Calculated properties

| Formula | Space group | Method | Energy of the first 4f→5d absorption band of Ce³⁺ [eV] | 5d-to-4f radiative transition energy of trivalent cerium [eV] |
|---|---|---|---|---|
| YAlBr6 | P-1 | r2SCAN+U ΔSCF, scaled to measurement | 3.42 | 2.81 |